Calculated properties

formula; symmetry; system; functional; remark; result; experiment
La2Pd6Si3; P-62m; -; DFT-r2SCAN; -; "E above hull 57 meV atom⁻¹; atomisation energy per atom 5.08 eV atom⁻¹; density of states at the Fermi energy 0.58 per eV per atom; Sommerfeld constant without mass enhancement 15.1 mJ/(mol K²); density ρ 8.07 g/cm^3"; -
LaY14Zr; P4/mmm; -; DFT-r2SCAN; -; "E above hull 81 meV atom⁻¹; atomisation energy per atom 4.13 eV atom⁻¹; density of states at the Fermi energy 1.04 per eV per atom; Sommerfeld constant without mass enhancement 39.2 mJ/(mol K²); density ρ 4.64 g/cm^3"; -
Mg2ScHf3N6; C2/m; -; DFT-r2SCAN; -; "E above hull 14 meV atom⁻¹; atomisation energy per atom 6.42 eV atom⁻¹; density of states at the Fermi energy 0.11 per eV per atom; Sommerfeld constant without mass enhancement 3.2 mJ/(mol K²); density ρ 8.75 g/cm^3; ΔEf with SOC -1.810 eV atom⁻¹"; -
CaFeCoB2; I-4m2; -; DFT-r2SCAN; -; "E above hull 94 meV atom⁻¹; atomisation energy per atom 5.00 eV atom⁻¹; density of states at the Fermi energy 0.43 per eV per atom; Sommerfeld constant without mass enhancement 5.10 mJ/(mol K²); density ρ 4.60 g/cm^3"; -
Mo3GeSi2; P4/mmm; -; PBEsol+DMFT; -; linear specific heat coefficient γ 21.582 mJ/(mol K²); -
SrLa8Co2; C2/m; -; DFT-r2SCAN; -; "E above hull 86 meV atom⁻¹; atomisation energy per atom 3.84 eV atom⁻¹; density of states at the Fermi energy 0.90 per eV per atom; Sommerfeld constant without mass enhancement 23.3 mJ/(mol K²); density ρ 5.97 g/cm^3"; -
YInN2; I4_1/amd; -; PET-OMAD-S (machine-learned potential); -; "lowest Γ-point phonon frequency excluding acoustic modes (imaginary reported as negative) 121.9 cm^-1; average linear CTE at 300 K 9.392 10⁻⁶/K; α⊥c(300 K) 8.475 10⁻⁶/K; αc at 300 K 11.22 10⁻⁶/K; Gruneisen gamma at 300 K 1.786; isobaric heat capacity at 300 K 85.16 J/(mol K)"; -
MgNi5P; P4/mmm; -; DFT-r2SCAN; -; "E above hull 64 meV atom⁻¹; atomisation energy per atom 4.35 eV atom⁻¹; density of states at the Fermi energy 0.60 per eV per atom; Sommerfeld constant without mass enhancement 9.94 mJ/(mol K²); density ρ 7.11 g/cm^3"; -
Fe3Sn; P63/mmc; +1% uniaxial strain along [1-100]; PBEsol+DMFT; -; linear specific heat coefficient γ 146.00 mJ/(mol K²); -
CrTi2S4; C2/m; -; DFT-r2SCAN; -; "E above hull 3 meV atom⁻¹; atomisation energy per atom 4.97 eV atom⁻¹; density of states at the Fermi energy 0.31 per eV per atom; Sommerfeld constant without mass enhancement 5.11 mJ/(mol K²); density ρ 3.85 g/cm^3"; -
Ba2Ag5Au3; Ibam; -; DFT-r2SCAN; -; "E above hull 59 meV atom⁻¹; atomisation energy per atom 3.23 eV atom⁻¹; density of states at the Fermi energy 0.26 per eV per atom; Sommerfeld constant without mass enhancement 6.1 mJ/(mol K²); density ρ 9.52 g/cm^3; ΔEf with SOC -0.354 eV atom⁻¹"; -
CaCN2; R-3m; -; r2SCAN, harmonic; -; "ratio of upper to lower edge energy of the lowest-energy phonon gap with the r2SCAN meta-GGA (taken as 1 if gapless) 1.65; r2SCAN ZPE 102.2 meV atom⁻¹; S_vib(298 K, r2SCAN) 70.8 J/(mol K)"; standard entropy 81.6 J/(mol K) (F5_1, 298 K)
La5SnSe4; I4/m; -; r2SCAN+rVV10; -; "E above hull 2 meV atom⁻¹; atomisation energy per atom 5.56 eV atom⁻¹; density of states at the Fermi energy 0.47 per eV per atom; Sommerfeld constant without mass enhancement 11.1 mJ/(mol K²); density ρ 6.32 g/cm^3; ΔEf with SOC -2.020 eV atom⁻¹"; -
Sc3Fe2Co7; R-3m; -; DFT-r2SCAN; -; "E above hull 42 meV atom⁻¹; atomisation energy per atom 4.76 eV atom⁻¹; density of states at the Fermi energy 0.61 per eV per atom; Sommerfeld constant without mass enhancement 17.3 mJ/(mol K²); density ρ 6.75 g/cm^3"; -
CoPd6Cu; Fm-3m; -; DFT-r2SCAN; -; "E above hull 30 meV atom⁻¹; atomisation energy per atom 4.17 eV atom⁻¹; density of states at the Fermi energy 1.13 per eV per atom; Sommerfeld constant without mass enhancement 21.36 mJ/(mol K²); density ρ 11.12 g/cm^3"; -
β-LiIO3; -; -; DFT-r2SCAN; -; "constant-volume heat capacity at 50 K 23.5 J/(mol K); constant-volume heat capacity at 100 K 45.0 J/(mol K); constant-volume heat capacity at 200 K 76.0 J/(mol K); constant-volume heat capacity at 298 K 93.5 J/(mol K); constant-volume heat capacity at 600 K 114.5 J/(mol K); constant-volume heat capacity at 1000 K 120.5 J/(mol K)"; LiIO3 (hexagonal, P63): heat capacity 106 J/(mol K)
Pd2AuSi4(10-11) surface; R-3m; film thickness 10.0 Å; PBEsol+DMFT; -; linear specific heat coefficient γ 4.865 mJ/(mol K²); -
BaLaCo4As4; P4/mmm; -; DFT-r2SCAN; -; "E above hull 36 meV atom⁻¹; atomisation energy per atom 4.32 eV atom⁻¹; density of states at the Fermi energy 0.55 per eV per atom; Sommerfeld constant without mass enhancement 13.0 mJ/(mol K²); density ρ 7.24 g/cm^3"; -
amorphous W55Mo40N5; -; -; DFT-r2SCAN; "a learned potential made the glass; some cells are partly ordered"; "vibrational entropy S_vib at 300 K 4.26 k_B per atom; ZPE 30.4 meV atom⁻¹"; -
Ca5Sn; Cmmm; -; DFT-r2SCAN; -; "E above hull 87 meV atom⁻¹; atomisation energy per atom 2.58 eV atom⁻¹; density of states at the Fermi energy 0.59 per eV per atom; Sommerfeld constant without mass enhancement 8.40 mJ/(mol K²); density ρ 2.53 g/cm^3; ΔEf with SOC -0.296 eV atom⁻¹"; -
Sr3Mn2TiO9; P-3m1; -; r2SCAN+U; -; "lattice vibrational entropy at 50 K 14 J/(mol K); lattice vibrational entropy at 100 K 66 J/(mol K); lattice vibrational entropy at 200 K 189 J/(mol K); lattice vibrational entropy at 298 K 297 J/(mol K); lattice vibrational entropy at 600 K 525 J/(mol K); lattice vibrational entropy at 1000 K 708 J/(mol K)"; -
VPd2Cu; P4/mmm; -; PET-OMAD-S (machine-learned potential); -; "lowest Γ-point phonon frequency excluding acoustic modes (imaginary reported as negative) 113.0 cm^-1; average linear CTE at 300 K 11.43 10⁻⁶/K; Gruneisen gamma at 300 K 2.207; isobaric heat capacity at 300 K 96.12 J/(mol K); 298.15 K entropy 128.28 J/(mol K)"; -
PbBiMnO6; P-31c; -; DFT-r2SCAN; -; "E above hull 110 meV atom⁻¹; atomisation energy per atom 4.09 eV atom⁻¹; density of states at the Fermi energy 0.23 per eV per atom; Sommerfeld constant without mass enhancement 4.95 mJ/(mol K²); density ρ 8.02 g/cm^3; ΔEf with SOC -1.186 eV atom⁻¹"; -
La6MgCo2; C2/m; -; DFT-r2SCAN; -; "E above hull 66 meV atom⁻¹; atomisation energy per atom 3.87 eV atom⁻¹; density of states at the Fermi energy 0.83 per eV per atom; Sommerfeld constant without mass enhancement 17.55 mJ/(mol K²); density ρ 6.20 g/cm^3"; -